Calculated properties

Formula  Space group  System  Theory  Remark  Result
Pt4Ge3Si  Pm, No. 6  -  r2SCAN  -  average atomic basin volume of platinum from Bader analysis 19.3 Å^3; average atomic basin volume of germanium from Bader analysis 13.6 Å^3; average atomic basin volume of silicon from Bader analysis 10.8 Å^3
KNaSrBr4  Imma, No. 74  -  r²SCAN+rVV10  -  average atomic basin volume of potassium from Bader analysis 21.8 Å^3; average atomic basin volume of sodium from Bader analysis 10.4 Å^3; average atomic basin volume of strontium from Bader analysis 19.8 Å^3; average atomic basin volume of bromine from Bader analysis 46.1 Å^3
hexagonal LiZnSb  P6_3mc, No. 186  -  r2SCAN  -  G 32 GPa; Young's modulus of elasticity 78 GPa
WSe2  P-6m2, No. 187  biaxially strained by -3% in the (0001) plane  r²SCAN+rVV10  -  energy relative to the unstrained structure 30.07 meV atom⁻¹; half-trace of the in-plane stress tensor (compression negative) -7.880 GPa
MgPb2Se3  P-3m1, No. 164  -  r2SCAN  -  a 4.188 angstrom; length of lattice vector c 10.45 angstrom
amorphous Y2O3  -  Au on Y's site  HSE06  this method failed its lab check; a learned potential made the glass; the carrier often lies away from the defect  SD of the (+1/0) level above EV over sites 0.17 eV
CaMnSe2  R-3m, No. 166  -  r²SCAN shifted to the HSE06 gap  -  threshold energy for direct absorption of 1 per micrometer 3.19 eV; calculated energy difference ΔE (absorption onset minus band gap) 0.38 eV; threshold energy for direct absorption of 10 per micrometer 3.74 eV; 589 nm absorption coefficient due to k-conserving transitions 0.00 per μm; theoretical maximum power conversion efficiency of a 0.5 μm thick solar cell from direct absorption 2.9 %
SrAl  Cmcm, No. 63  -  r2SCAN  -  width of the hyperbolic region 0.00 eV; mean imaginary part of the interband dielectric function from 800 to 2500 nm 19